Simulation summary

Crystal & Space group & Functional & Result \\
\hline
CuMg$_{6}$O$_{8}$Zn & P4/mmm & r²SCAN+U & quadrupole coupling size (Zn) 3.10 MHz; highest NQR line (Zn) 0.929 MHz \\
B$_{2}$Rb$_{2}$S$_{7}$ & C2/c & r²SCAN+rVV10 & quadrupole coupling size (B) 0.222 MHz; highest NQR line (B) 0.126 MHz \\
EuSe$_{3}$Sr$_{2}$ & P-3m1 & r²SCAN+rVV10 & quadrupole coupling size (Eu) 17.3 MHz; highest NQR line (Eu) 5.19 MHz \\
CuFeHfSc & P4mm & r2SCAN meta-GGA & quadrupole coupling size (Cu) 11.1 MHz; highest NQR line (Cu) 5.57 MHz \\
BiSr$_{5}$Zn$_{2}$ & I4/mcm & r2SCAN meta-GGA & quadrupole coupling size (Bi) 143 MHz; highest NQR line (Bi) 23.9 MHz \\
CaI$_{8}$K$_{3}$Na$_{3}$ & R-3m & r²SCAN+rVV10 & quadrupole coupling size (Na) 0.195 MHz; highest NQR line (Na) 0.098 MHz; field gradient Vzz (Ca) 0.28 ×10²¹ V/m²; field gradient's asymmetry (Ca) 0.00; quadrupole coupling size (Ca) 0.279 MHz; highest NQR line (Ca) 0.060 MHz \\
LaNi$_{4}$P$_{3}$ & P4/mmm & r2SCAN meta-GGA & quadrupole coupling size (Ni) 6.26 MHz; highest NQR line (Ni) 3.17 MHz \\
Co$_{2}$Hf$_{3}$Zn & P4/mmm & r2SCAN meta-GGA & quadrupole coupling size (Zn) 2.52 MHz; highest NQR line (Zn) 0.755 MHz \\